## 2H-niobium disulphide, +4.5% shear strain between [1-100] and [0001]
GFN1-xTB (tight binding) results
lowest Γ-point phonon frequency excluding acoustic modes (imaginary reported as negative): 32.90 cm-1

## NaLiSeO4 in I-4
DFT (PBEsol) results
lowest Γ-point phonon frequency excluding acoustic modes (imaginary reported as negative): 117.2 cm-1
direction-averaged optical dielectric constant: 2.351
mean long-wavelength refractive index: 1.533
double refraction (ne − no): 0.011

## TiW5Sb2 in P-4m2
DFT (PBEsol) results
lowest Γ-point phonon frequency excluding acoustic modes (imaginary reported as negative): 88.93 cm-1
ρph(300 K) in the ab plane: 22.49 μΩ·cm
phonon-limited resistivity along the c axis at 300 K: 26.76 μΩ·cm
λ: 0.543
300 K electron mean free path: 4.740 nm

## AlNaAsH in #186, at 6 GPa
PET-MAD-S 1.6 (machine-learned potential) results
lowest Γ-point phonon frequency excluding acoustic modes (imaginary reported as negative): 80.31 cm-1

## Ba3V2O8 in R-3m, +0.75% uniaxial strain along [1-100]
DFT (PBEsol) results
lowest Γ-point phonon frequency excluding acoustic modes (imaginary reported as negative): 27.75 cm-1
direction-averaged optical dielectric constant: 4.025
mean long-wavelength refractive index: 2.006

## Sc4Ir2Pt in R-3m
MACE-MPA-0 (machine-learned potential) results
lowest Γ-point phonon frequency excluding acoustic modes (imaginary reported as negative): 81.03 cm-1

## CsRb2TlCl4 in P2/m
r2SCAN meta-GGA results
lowest Γ-point phonon frequency excluding acoustic modes (imaginary reported as negative): 26.51 cm-1
direction-averaged optical dielectric constant: 2.600
mean long-wavelength refractive index: 1.613

## CuCo3Ti4 in #47, +3% shear strain between [100] and [010]
DFT (PBEsol) results
lowest Γ-point phonon frequency excluding acoustic modes (imaginary reported as negative): -43.75 cm-1